First-principles data

[PBEsol+DMFT] TaNiB (Cmcm), at 4 GPa: electronic heat capacity coefficient γ = 2.976 mJ/(mol K²)
[PBEsol+DMFT] IrCo5Ni (I4mm): electronic heat capacity coefficient γ = 79.52 mJ/(mol K²)